We ran SevenNet-l3i5 (machine-learned potential) on WMoN [R3m] and found that its unit cell volume (hexagonal axes) is 109.7 Å³ and its number of atoms in the cell is 9.

We ran r²SCAN on CdZn3SeTe3 [Amm2] and found that its unit cell volume is 457.9 Å³ and its number of atoms in the cell is 16.

We ran r2SCAN+rVV10 on In5P3Sb2 [Cm] and found that its unit cell volume is 577.5 Å³, its number of formula units Z is 2 and its volume per atom is 28.88 Å³.

When LiInSeTe [R3m] is calculated with vdW-DF-C09, the unit cell volume (hexagonal axes, 12 atoms) is 354.9 Å³.